1. C4H12BKO12Sr [P1, No. 1]: HSE06 hybrid DFT electronic part of the relative permittivity (εel) 2.36, index of refraction 1.54, refractive index anisotropy (Δn) 0.083, optical reflectivity at photon energies below Eg 0.045, electronic polarizability volume 21.0 Å³ per formula unit
2. ordered Al1.5Ga0.5O3 [Pc, No. 7], -1% strain applied along the [010] axis: DFT (PBEsol) strain energy per atom 1.048 meV per atom, σ_uniaxial (tensile > 0) -3.901 GPa
3. HfMo3C4 [Cmmm], on the lattice of HfTa3C4: WC near-Fermi-level density of states (DOS, window half-width ≈ 0.2 eV) 0.587 states/eV per atom
4. LiVO(PO4) [Pnma, No. 62]: r²SCAN+U b-axis electron effective mass 1.5 mₑ, effective electron mass in the a direction 1.9 mₑ
5. BiBO3 [P21/c], interstitial H, in the growth that favours it most: r²SCAN with HSE06 band edges E_form at the VBM (q = +1) -1.23 eV, E_form at the VBM (q = 0) 2.21 eV, E_form at the VBM (q = -1) 4.25 eV
6. SrAuScTe3 [Pnma, No. 62]: HSE06 hybrid DFT calculated energy band gap 1.00 eV
7. Zn0.75Mg0.25GeAs2 [I-42d, No. 122], chemically disordered alloy: HSE06 hybrid DFT calculated SOC-corrected band gap 1.03 eV, calculated Eg bowing factor 0.32 eV
8. V11Mo [Immm, No. 71], neutral vanadium monovacancy (site 1 of 5), 24 atoms/cell: DFT-LDA near-Fermi-level density of states (DOS, window half-width ≈ 0.4 eV) 1.485 states/eV per atom